{"compound": "Ba2Au5Ga4", "space_group": "Fmmm", "method": "r²SCAN", "per-atom electron population of the occupied Ga(4p) states": 2.5, "occupied Ga 4p band centre relative to E_F [eV]": -3.25}
{"compound": "CsKMnF₂Cl₄", "space_group": "I-4m2, No. 119", "method": "rMS-RPBEl", "atomic volume [Å³/atom]": 30.9}
{"compound": "Rb2Se3", "space_group": "Cmc21", "method": "r2SCAN+rVV10 and r2SCAN", "Fröhlich coupling constant α for electrons": 1.75, "electron polaron binding energy E_p [meV]": 26, "conduction-band polaron mass [m_0]": 0.74, "Fröhlich α (holes)": 3.04, "h⁺ polaron binding energy [meV]": 47, "m* (hole polaron) [m_0]": 3.6}
{"compound": "TiGe2 on InP(001)", "method": "r2SCAN with HSE06 band edges", "remark": "this method failed a lab check: a barrier's change between two contacts on one III–V crystal; this method failed a lab check: a barrier's change between two nitrides or other such compounds on Si or Ge", "Φ_Bn [eV]": 0.314, "Φ_Bp [eV]": 1.02}
{"compound": "CuAuSe", "space_group": "I4₁/a, No. 88", "method": "r2SCAN+rVV10", "atomic volume [Å³/atom]": 22.7}
{"compound": "(010) zinc selenite surface", "space_group": "Pbca, No. 61", "system": "O termination above Se", "method": "r²SCAN", "out-of-plane displacement of outer oxygen atoms (positive away from the slab centre) [Å]": -1.19}
{"compound": "(001) BaRuO₄F surface", "space_group": "P-1, No. 2", "system": "O termination above F", "method": "r²SCAN", "mean tensile surface stress (τ_11 + τ_22)/2 [N/m]": 0.7}
{"compound": "Hf5Co2Ir", "space_group": "I4/mcm", "method": "r²SCAN", "Drude plasma frequency [eV]": 2.43, "RMS Fermi velocity [×10⁵ m/s]": 2.37, "ρλ [×10⁻¹⁶ Ω m²]": 20.9, "lowest plasma frequency ω_p [eV]": 2.39, "maximum plasma frequency [eV]": 2.53, "product of bulk resistivity and mean free path (ρ_0λ) along the optimal axis [×10⁻¹⁶ Ω m²]": 20.1}
{"compound": "Cu₆MgAl", "space_group": "Fm-3m, No. 225", "system": "lattice fixed to that of Pt₆MgAl", "method": "r2SCAN+D3(BJ)-ATM+SOC", "computed energy gap [eV]": 0.00}
{"compound": "Na7Li", "space_group": "P4/mmm", "method": "r²SCAN", "ρ_calc [g/cm^3]": 0.98, "energy above the lowest-energy combination of other phases [meV per atom]": 11, "atomisation energy per atom [eV per atom]": 1.13, "Fermi-level density of states [per eV per atom]": 0.46}
{"compound": "Rb₃UPu₂S₆", "space_group": "C2/m, No. 12", "method": "HSE06", "computed energy gap [eV]": 0.76}
{"compound": "Hf₂Cu₂Ga", "space_group": "P4/mbm, No. 127", "method": "HISS", "computed energy gap [eV]": 0.00}
{"compound": "GaAlPSb", "space_group": "Pmm2, No. 25", "method": "MS2", "reciprocal of the direction-averaged inverse hole effective mass [m_0]": 0.194}
{"compound": "Ca₅SnS₆", "space_group": "C2/m, No. 12", "system": "n-type carriers", "method": "HSE06+SOC", "absolute Seebeck coefficient S(T = 300 K) at doping level N = 1e+18 cm⁻³ [uV/K]": -502, "absolute Seebeck coefficient S(T = 300 K) at doping level N = 1e+19 cm⁻³ [uV/K]": -306, "absolute Seebeck coefficient S(T = 300 K) at doping level N = 1e+20 cm⁻³ [uV/K]": -130, "absolute Seebeck coefficient S(T = 300 K) at doping level N = 1e+21 cm⁻³ [uV/K]": -29}
{"compound": "TaMo₅", "space_group": "C2/m, No. 12", "method": "r2SCAN+rVV10", "enthalpy of formation [eV per atom]": -0.10}
{"compound": "CaHf3S6", "space_group": "R-3", "method": "r2SCAN+rVV10", "ρ_calc [g/cm^3]": 5.59, "energy above the lowest-energy combination of other phases [meV per atom]": 24, "atomisation energy per atom [eV per atom]": 5.99, "Fermi-level density of states [per eV per atom]": 0.34}